DFT-r2SCAN gives orthorhombic Y3Mg2RuIr2Zn in Amm2 a theoretical band gap including spin-orbit coupling of 0.00 eV.